Calculated properties

| Compound | Symmetry | System | Method | Li intercalation capacity [mAh/g] |
|---|---|---|---|---|
| TaVO5 | No. 62 | element: Li | r²SCAN+U | 84 |